Computed values

BiInAsP (P3m1), superlattice with 3/3 periodicity | DFT (PBEsol) | volume: 23.3 Å³ per atom
BaAgSe2 (P4/mmm) | r²SCAN+rVV10 | permittivity at 633 nm (ε1): -1.6 | permittivity at 633 nm (ε2): 2.5
TiTaO4 (P2/c) | r2SCAN meta-GGA | volume: 11.2 Å³ per atom
C-type dysprosium oxide, Dy-site As (AsDy), Wyckoff position 8a (0, 0, 0) | DD-RSH-CAM (remark: 4f levels left out) | transition level above valence band (+2/0): 3.33 eV | transition level below conduction band (+2/0): 3.58 eV | transition level above valence band (0/-2): 5.51 eV | transition level below conduction band (0/-2): 1.40 eV
CsAuSeS2 (C2/c) | r²SCAN+rVV10 | distance to the next valence band: 0.01 eV
aluminum vanadate (F-43m), +2% (001) biaxial strain | HSE06 hybrid DFT | volume: 20.9 Å³ per atom
copper(II) tantalate (Immm) | r²SCAN shifted to the HSE06 gap | onset of direct absorption at 1 per μm: 3.73 eV | calculated onset above band gap: 0.38 eV | onset of direct absorption at 10 per μm: 3.85 eV | direct absorption at 589 nm: 0.00 per μm | efficiency of an ideal solar cell 0.5 μm thick by direct absorption: 0.5 %
Cu2MgSiTe3S (Cm), missing Te atom (VTe), 2a site, fractional coordinates 0.63, 0, 0.2, growth limit where the defect forms most readily | r²SCAN+rVV10 with HSE06 band edges (remark: further charges may be stable) | formation energy with Fermi level at valence band top (charge +2): 2.03 eV | formation energy with Fermi level at valence band top (charge +1): 2.28 eV | formation energy with Fermi level at valence band top (charge 0): 2.44 eV
LiMg2Ga (Fm-3m), electrons | r²SCAN + spin-orbit coupling (remark: The undoped crystal's own electrons and holes change the coefficient by 10 μV/K or more up to 10²¹ per cm³ at 300 K, up to 10²¹ at 600 K and up to 10²¹ at 900 K, and the second set's often at heavier doping and lower temperature too. Those values hang on the overlap, and on giving electrons and holes the same relaxation time. r2SCAN can close a real gap. HSE06 gives these bands no gap) | highest power factor over relaxation time (300 K): 0.69 ×10¹⁰ W/(m K² s) | highest power factor over relaxation time (600 K): 2.3 ×10¹⁰ W/(m K² s) | highest power factor over relaxation time (900 K): 5.1 ×10¹⁰ W/(m K² s)
CuAg2Al (I4/mmm) | PET-MAD-S 1.6 (machine-learned potential) | lowest optical phonon at the zone centre (negative if imaginary): 84.57 cm⁻¹
Mg8IrAu2 (C2/m) | r2SCAN meta-GGA | elastic constant (C11): 99.8 GPa | elastic constant (C12): 33.2 GPa | elastic constant (C13): 40.2 GPa | elastic constant (C22): 127 GPa | elastic constant (C23): 52.2 GPa | elastic constant (C33): 114 GPa
Rb2TlMg2Br7 (I4/mmm) | HSE06 hybrid DFT | calculated band gap: 4.56 eV
magnesium metastannate (R32) | HSE06@PBE | calculated band gap: 3.95 eV; vs experiment: MgSnO3 (phase not stated): optical gap = 3.38 eV (film, direct allowed, spray-deposited from 1:1 Mg:Sn solution, annealed at 500 C, Tauc plot)
rhombohedral GeTe(11-20) covered by cubic NaBr(100) | r²SCAN+rVV10 with HSE06 band edges | valence offset (film less substrate): -2.25 eV | conduction offset (film less substrate): 2.38 eV
chlorotrifluoromethane (Cmc2_1), 4 GPa | HSE06+BSE | binding energy of the lowest direct exciton: 3.651 eV | energy of the lowest bright exciton: 7.197 eV | refractive index at 589 nm with excitons: 1.595
In(TeO3)Cl (P2_1/c), temp. 300 K | r²SCAN+rVV10 | median free path (heat carriers): 57 nm | median speed (heat carriers): 2.5 km/s | median lifetime (heat carriers): 19 ps